DFT results

According to r2SCAN+D4, LaN2 (I4/mmm, #139) has a unit cell volume (Z = 2) of 85.99 Å³.
At the PET-MAD-S 1.6+D3(BJ) (machine-learned potential) level, bismuth tellurochloride (BiTeCl) (P63mc, #186) shows a unit cell volume (Z = 2) of 196.9 Å³ and a volume per atom of 32.81 Å³.
At the DFT-r2SCAN level, Mn3FePd4 (Cmmm) shows a unit cell volume (16 atoms) of 232.5 Å³.
According to DFT-PBEsol, In7GaAs4Bi4 (Pm, #6) has a unit cell volume of 513.4 Å³ and a number of formula units Z of 1.
According to DFT-r2SCAN, hexagonal iron germanide (P6/mmm, #191) (remark: doubtful) has a unit cell volume of 88.54 Å³ and a number of formula units Z of 3.
According to DFT-PBEsol, NbTaSb2 (Imm2, #44) has a unit cell volume of 164.8 Å³ and a number of formula units Z of 2.
According to PET-OMat-S (machine-learned potential), Pd5PtGe2Si (Pm, #6) has a unit cell volume of 136.8 Å³, a number of atoms in the cell of 9 and a volume per atom of 15.20 Å³.
At the DFT-r2SCAN level, Ga2Au3Mg (P-3m1, #164) shows a unit cell volume (Z = 2) of 206.2 Å³.
At the DFT-PBEsol level, TiZrCa2O6 (P4/mmm, #123) shows a unit cell volume of 125.4 Å³ and a number of formula units Z of 1.
At the GFN1-xTB (tight binding) level, InGaN2 (P3m1) shows a unit cell volume (4 atoms) of 59.91 Å³.
According to DFT-PBEsol, SnNiSc (F-43m, #216) has a unit cell volume (Z = 4) of 226.0 Å³ and a volume per atom of 18.84 Å³.
According to PET-OMat-S (machine-learned potential), In4AsBi3 (P-43m, #215) has a unit cell volume (8 atoms) of 299.7 Å³ and a volume per atom of 37.46 Å³.
At the DFT-PBE level, MnP-type PtGe (Pnma) shows a unit cell volume (Z = 4) of 134.7 Å³ and a volume per atom of 16.84 Å³.
At the r2SCAN+rVV10 level, ReYB4 (Pbam, #55) shows a unit cell volume of 247.2 Å³, a number of formula units Z of 4 and a volume per atom of 10.30 Å³.
At the GFN1-xTB (tight binding) level, B4N3P (Imm2, #44) shows a unit cell volume (Z = 2) of 163.9 Å³.
According to DFT-r2SCAN, ZnSrRbF6 (Imma, #74) has a unit cell volume (36 atoms) of 589.7 Å³.